DFT-r2SCAN run on Mo₂NbC₂O₂ (space group #164) finished: V/N = 11 A^3/atom
DFT-r2SCAN run on Ga₂Pt₂Ca (space group #129) finished: formation energy = -1.0 eV atom⁻¹
DFT-r2SCAN run on IrPuKO₆ (space group #12) finished: calculated energy gap = 0.0 eV
DFT-r2SCAN run on Pd₃Ni₂La (space group #191) finished: closest Ni–Pd contact distance = 2.56 Å, closest La–Ni contact distance = 3.08 Å
r²SCAN+rVV10 run on NbTe₃ (space group #63) finished: layer thickness z_max − z_min from atomic coordinates = 6.67 Å, interlayer spacing in the crystal = 10.05 Å, shortest interatomic distance between layers = 3.90 Å
DFT-r2SCAN run on TbCu4Au (space group F-43m) finished: interband imaginary permittivity ε″ at 3 eV = 12, interband imaginary permittivity ε″ at 5 eV = 7.6
DFT-r2SCAN run on SnPd₂Y₂ (space group #65) finished: EFG tensor eigenvalue Vzz for Sn = 16.9 ×10²¹ V/m², ηQ(Sn) = 0.25
DFT-r2SCAN run on ZrHfO₄ (space group #7), Ga_Hf–Y_Hf complex, an ordered alloy (remark: the host may rearrange around Ga_Hf–Y_Hf(0)) finished: E_bind ((Ga_Hf-Y_Hf)⁰ formed from Ga_Hf⁰ + Y_Hf⁰, > 0 is attractive) = 0.07 eV